Calculated properties

According to optB88-vdW, GaInPAs (P2221) has a configurational energy (Pmm2 ordering taken as zero) of 0.010 meV atom⁻¹.